r2SCAN, harmonic run on D019 Ni₃Sn finished: root-mean-square displacement of Sn along one axis at 298 K by r2SCAN = 0.0662 Å